DFT results

Calculations on ZrBiSr$_2$O$_6$ [P2$_1$/c] with r2SCAN yield a Sr 4d partial density of states at the Fermi level per eV per Sr atom of 0.013, a Bi 6s partial density of states at the Fermi level per eV per Bi atom of 0.68, a Bi 6p partial density of states at the Fermi level per eV per Bi atom of 0.011, a Zr 4d partial density of states at the Fermi level per eV per Zr atom of 0.13 and an O 2p partial density of states at the Fermi level per eV per O atom of 0.29. Calculations on ZrSrSb$_2$ [R3m] with r2SCAN+rVV10 yield a Sr 4d partial density of states at the Fermi level per eV per Sr atom of 0.16, a Zr 4d partial density of states at the Fermi level per eV per Zr atom of 0.45, a Sb 5s partial density of states at the Fermi level per eV per Sb atom of 0.002 and a Sb 5p partial density of states at the Fermi level per eV per Sb atom of 0.15. With r2SCAN, we obtain for Pt$_6$PdTa [P4/mmm] a Ta 5d partial density of states at the Fermi level per eV per Ta atom of 0.58, a Pd 4d partial density of states at the Fermi level per eV per Pd atom of 0.85 and a Pt 5d partial density of states at the Fermi level per eV per Pt atom of 0.85. Calculations on In$_4$Rh$_2$La [Pnma] with r2SCAN yield a La 5d partial density of states at the Fermi level per eV per La atom of 0.81, a La 4f partial density of states at the Fermi level per eV per La atom of 0.090, a Rh 4d partial density of states at the Fermi level per eV per Rh atom of 0.61, an In 5s partial density of states at the Fermi level per eV per In atom of 0.051 and an In 5p partial density of states at the Fermi level per eV per In atom of 0.44. Calculations on FeCo6Ga3 [P21/m] with r2SCAN yield a Fe 3d partial density of states at the Fermi level per eV per Fe atom of 0.10, a Co 3d partial density of states at the Fermi level per eV per Co atom of 0.27, a Ga 4s partial density of states at the Fermi level per eV per Ga atom of 0.034 and a Ga 4p partial density of states at the Fermi level per eV per Ga atom of 0.15. With r2SCAN+rVV10, we obtain for Bi$_2$La$_7$SbN$_2$ [I4/mmm] a N 2p partial density of states at the Fermi level per eV per N atom of 0.075. Calculations on CuNiZrTe3 [C2/m] with r2SCAN yield a Cu 3d partial density of states at the Fermi level per eV per Cu atom of 0.12, a Ni 3d partial density of states at the Fermi level per eV per Ni atom of 0.98, a Zr 4d partial density of states at the Fermi level per eV per Zr atom of 0.36, a Te 5s partial density of states at the Fermi level per eV per Te atom of 0.006 and a Te 5p partial density of states at the Fermi level per eV per Te atom of 0.29. Calculations on Ru$_3$VTi$_2$ [P4/mmm] with r2SCAN yield a Ti 3d partial density of states at the Fermi level per eV per Ti atom of 0.20, a V 3d partial density of states at the Fermi level per eV per V atom of 0.97 and a Ru 4d partial density of states at the Fermi level per eV per Ru atom of 0.21. Calculations on SnNi$_6$Mn [P-6m2] with r2SCAN yield a Mn 3d partial density of states at the Fermi level per eV per Mn atom of 0.25, a Ni 3d partial density of states at the Fermi level per eV per Ni atom of 0.92, a Sn 5s partial density of states at the Fermi level per eV per Sn atom of 0.053 and a Sn 5p partial density of states at the Fermi level per eV per Sn atom of 0.27. With r2SCAN, we obtain for TlPdCe [P-62m] a Ce 5d partial density of states at the Fermi level per eV per Ce atom of 0.74, a Ce 4f partial density of states at the Fermi level per eV per Ce atom of 0.84, a Pd 4d partial density of states at the Fermi level per eV per Pd atom of 0.14, a Tl 6s partial density of states at the Fermi level per eV per Tl atom of 0.034 and a Tl 6p partial density of states at the Fermi level per eV per Tl atom of 0.65. With r2SCAN, we obtain for Sn$_2$Ga$_3$NiLa$_3$ [P-62m] a La 5d partial density of states at the Fermi level per eV per La atom of 0.73, a La 4f partial density of states at the Fermi level per eV per La atom of 0.069, a Ni 3d partial density of states at the Fermi level per eV per Ni atom of 0.94, a Ga 4s partial density of states at the Fermi level per eV per Ga atom of 0.073, a Ga 4p partial density of states at the Fermi level per eV per Ga atom of 0.27 and a Sn 5s partial density of states at the Fermi level per eV per Sn atom of 0.020. With r2SCAN, we obtain for MgScB$_4$ [P6/mmm] a Sc 3d partial density of states at the Fermi level per eV per Sc atom of 0.33 and a B 2p partial density of states at the Fermi level per eV per B atom of 0.14.